Bi<sub>2</sub>ZnCaBa (space group #36) ((001) in-plane biaxial strain of +1%) was studied in r²SCAN, where its maximum first-shell bond length around calcium equals 3.294 Å and its strain perpendicular to the (001) plane equals -0.614 %.